First-principles data

## LaNi3Cu2Ge3 (Cmcm)
r2SCAN results
heat of formation: -0.4 eV/atom